Simulation summary

crystal	space group	case	theory	remark	formation energy [eV]
TiZr₂Mg₂	I4/mmm, #139	neutral Zr self-interstitial, 65-atom cell, from the pure elements	DFT (PBEsol)	-	3.02
ordered Hg₀.₈Zn₀.₂Te	R3m, #160	neutral vacancy on the Zn sublattice, Zn-rich	r2SCAN+rVV10	-	1.87
Al₅GaPAs₅	Pmm2, #25	neutral Al antisite on the As site (site 2 of 5), 24-atom cell, from the pure elements	DFT (r2SCAN)	-	3.46
InZnSc₆	P4/mmm, #123	neutral vacancy on the In sublattice, 32-atom cell, from the pure elements	r2SCAN+SOC	doubtful: it includes the strain energy of another functional's geometry	4.09
Al₂B₅N₇	Cm, #8	neutral vacancy on the B sublattice (site 2 of 3), 42-atom cell, from the pure elements	r2SCAN+rVV10	doubtful: it includes the strain energy of another functional's geometry	8.33
Chevrel-phase Mo₆LaSe₈	-	neutral vacancy on the La sublattice, La-rich	DFT (r2SCAN)	-	5.15
Ir₃Ca₅O₁₂	P-62m, #189	neutral vacancy on the Ca sublattice, site 3f at 0.28 0 0, Ca-rich	DFT (r2SCAN)	-	6.52
InCuTe₂	I-42d, #122	neutral vacancy on the Te sublattice, Te-rich	r2SCAN+rVV10	-	2.24
Zr6CoSn2	P-62m	neutral Zr vacancy (13-fold site), 27-atom cell, from the pure elements	hybrid DFT (HSE06)	doubtful: it includes the strain energy of another functional's geometry	2.66
Ga₂Pt₂Ba	P2₁/c, #14	neutral vacancy on the Ga sublattice, site 4e at 0.44 0.65 0.19, Ga-rich	DFT (r2SCAN)	-	2.08
CrRb₃H₆	Fm-3m, #225	neutral vacancy on the Cr sublattice, 40-atom cell, from the pure elements	DFT-LDA	doubtful: it includes the strain energy of another functional's geometry	1.81
Hf2Mo3Si	P63/mmc	neutral Si-on-Hf antisite, 36-atom cell, from the pure elements	hybrid DFT (HSE06)	doubtful: it includes the strain energy of another functional's geometry	1.47
TlGeF2Br	P-1	neutral Br vacancy, 30-atom cell, from the pure elements	r2SCAN+rVV10	doubtful: the cells may differ in a second way, such as a distortion that only some of them made, so their differences needn't come from the stated change	3.28
AuGa5Te8	P-42m	neutral Ga-on-Te antisite (next to 1 Au and 2 Ga), 28-atom cell, from the pure elements	hybrid DFT (HSE06)	doubtful: it includes the strain energy of another functional's geometry	1.68
Zr₂Hf₂CN₃	R-3m, #166	neutral vacancy on the Hf sublattice, 32-atom cell, from the pure elements	DFT-LDA	doubtful: it includes the strain energy of another functional's geometry	3.70
minium (Pb₃O₄)	-	neutral vacancy on the Pb sublattice, site 8h at 0.15 0.16 0, Pb-rich	DFT (r2SCAN)	-	5.34